r2SCAN+U run on Fe3YBa2O8 in P4/mmm, no. 123 finished: unit cell volume = 182.3 Å³, number of formula units Z = 1
r2SCAN+U run on FeBiO3 in R-3c, no. 167 finished: unit-cell volume (hexagonal axes) = 359.1 Å³, number of formula units Z = 6
rVV10 run on SiSe2 in P-4m2, no. 115 finished: volume of the conventional unit cell = 76.11 Å³, number of atoms in the cell = 3
DFT (PBEsol) run on LiCsTeCl6 in P312, no. 149 finished: unit cell volume (Z = 1) = 289.1 Å³
DFT (r2SCAN) run on SnPd2Sc2 in P4/mbm, no. 127 finished: conventional cell volume = 190.2 Å³, number of formula units Z = 2
r2SCAN+rVV10 run on cotunnite-type SnCl2 finished: cell volume V = 314.4 Å³, number of formula units Z = 4, volume per atom = 26.20 Å³
r2SCAN+U run on V(PO4)F in C2/c finished: unit cell volume (Z = 4) = 324.2 Å³
PBE+D3(BJ) run on MoZrS4 in Pmma, no. 51 finished: cell volume (Z = 2) = 229.4 Å³
DFT (r2SCAN) run on W6ZrLi8N12 in P-31m, no. 162 finished: unit cell volume (Z = 1) = 251.4 Å³
PW91 run on ZnHgSiTe4 in I-4, no. 82 finished: conventional cell volume (14 atoms) = 464.9 Å³
hybrid DFT (HSE06) run on NaC in Immm, no. 71 finished: unit cell volume (Z = 4) = 142.2 Å³, volume per atom = 17.78 Å³
DFT (PBEsol) run on CdCl2 in Pnnm, no. 58 finished: volume of the conventional unit cell = 146.5 Å³, number of formula units Z = 2
r2SCAN+rVV10 run on Ru2B3 in P6_3/mmc, no. 194 finished: volume of the conventional unit cell = 93.28 Å³, number of atoms in the cell = 10
revTPSS run on PtRhTi in P6_3/mmc, no. 194 finished: unit cell volume (6 atoms) = 87.26 Å³, volume per atom = 14.54 Å³
DFT (r2SCAN) run on Ba3As2S8 in P-3m1, no. 164 finished: unit cell volume (13 atoms) = 351.6 Å³
DFT (r2SCAN) run on La8Ge5Bi in I-4, no. 82 finished: cell volume (Z = 2) = 852.0 Å³
DFT (r2SCAN) run on Th6AsP2S3 in C2/m, no. 12 finished: volume of the unit cell (Z = 2) = 592.3 Å³, volume per atom = 24.68 Å³
r2SCAN+rVV10 run on Pb4HgSe5 in I4/mmm finished: unit cell volume = 559.4 Å³, number of atoms in the cell = 20
PET-OMat-S (machine-learned potential) run on Al2Ga3BAs6 in P3m1, no. 156 finished: unit cell volume = 264.9 Å³, number of formula units Z = 1
r2SCAN+D3(BJ)-ATM run on InAl3PAs3 in Pmm2 finished: conventional cell volume = 186.2 Å³, number of formula units Z = 1, volume per atom = 23.27 Å³
DFT (PBE) run on NbHf2Y in Pmm2, no. 25 finished: volume of the unit cell (Z = 1) = 92.56 Å³
DFT (PBEsol) run on ordered In0.5Ga0.5Bi in Ama2, no. 40 finished: cell volume V = 1106 Å³, number of atoms in the cell = 32
DFT (r2SCAN) run on VK3O4 in Pmn2_1, no. 31 finished: volume of the conventional unit cell (16 atoms) = 289.6 Å³
r2SCAN+SOC run on Zn3PtMg2 in R-3m, no. 166 finished: unit cell volume (hexagonal axes) = 285.4 Å³, number of atoms in the cell = 18
HSEsol+SOC run on NiWTi2 in Fm-3m, no. 225 finished: unit cell volume (Z = 4) = 225.6 Å³
SCAN+rVV10 run on Cu6NbTi2 in P6/mmm, no. 191 finished: volume of the unit cell (9 atoms) = 116.2 Å³
rev-vdW-DF2 run on AgVZr in P4/nmm, no. 129 finished: unit-cell volume = 105.6 Å³, number of atoms in the cell = 6
DFT (r2SCAN) run on Rh2AuIn in P4/mmm finished: cell volume V (Z = 1) = 64.12 Å³
DFT (r2SCAN) run on Sn2Pb2SeTe3 in R3m, no. 160 finished: unit-cell volume (hexagonal axes) = 773.1 Å³, number of formula units Z = 3
PBE+U run on MnTiK6O7 in Pc, no. 7 finished: volume of the unit cell (30 atoms) = 586.8 Å³, volume per atom = 19.56 Å³
r2SCAN+rVV10 run on Pd8Ta in I4/mmm, no. 139 finished: cell volume V (18 atoms) = 266.9 Å³
DFT (r2SCAN) run on Hf6C5 in C2/m, no. 12 finished: unit cell volume = 300.3 Å³, number of atoms in the cell = 22, volume per atom = 13.65 Å³